Calculated properties

C9 F1 Si9 [P$\bar{3}$m1], (0001) facet by band alignment in G0W0 (on r2SCAN's bands) -> depth of the G0W0 quasiparticle conduction band edge below the vacuum level 5.93 eV